Simulation summary

Calculations on BaMoSe4 (I4_1/a) with PBEsol yield a volume of the unit cell (24 atoms) of 737.6 Å³ and a volume per atom of 30.73 Å³.
With PBE0, we obtain for RbLiCl2 (C2/c) a unit-cell volume of 905.3 Å³, a number of formula units Z of 8 and a volume per atom of 28.29 Å³.
Calculations on Y2ZnAl3 (Fmmm) with r2SCAN yield a cell volume of 999.4 Å³ and a number of atoms in the cell of 48.
Calculations on half-Heusler LiInSn with PBE+D3(BJ) yield a conventional cell volume of 299.8 Å³ and a number of formula units Z of 4.
With PBEsol, we obtain for Hg3Zn2SeTe4 (Imm2) a cell volume of 610.5 Å³ and a number of atoms in the cell of 20.
With r2SCAN+rVV10, we obtain for ZnSi5P (P-3m1) a unit cell volume (Z = 2) of 275.5 Å³.
Calculations on WC-type HfS (P-6m2) with LAK yield a unit cell volume of 34.98 Å³ and a number of atoms in the cell of 2.
Calculations on TaMnIrNi (Pmmm) with PET-OMat-S (machine-learned potential) yield a unit-cell volume (4 atoms) of 55.06 Å³.
With MACE-MPA-0 (machine-learned potential), we obtain for InLaSe3 (P2_1/m) a cell volume V (Z = 2) of 310.1 Å³.
Calculations on K3TiCl6 (R-3) with PBEsol yield a cell volume (hexagonal axes) of 861.1 Å³ and a number of formula units Z of 3.
Calculations on Rb2FeI4 (P2_1) with r2SCAN+U+rVV10 yield a cell volume V of 601.3 Å³ and a number of formula units Z of 2.
Calculations on La2CH (R-3m) with r2SCAN yield a unit cell volume (hexagonal axes) of 239.8 Å³ and a number of formula units Z of 3.